DFT results

compound; space group; theory; result
LiNa3O2; R-3m; DFT (PBEsol); "volume of the conventional unit cell (hexagonal axes) 327.1 Å³; number of formula units Z 3"
Bi2 Li2 O2 S1 Se1; P4mm, #99; rVV10; volume of the conventional unit cell (Z = 1) 141.5 Å³
Ba3 O9 Ti2 Zr1; P4/mmm, #123; MACE-MPA-0 (machine-learned potential); "volume of the conventional unit cell 208.8 Å³; number of formula units Z 1"
Ag1 Al1 Se2; Fdd2, #43; PET-OMat-S (machine-learned potential); volume of the conventional unit cell (Z = 8) 808.9 Å³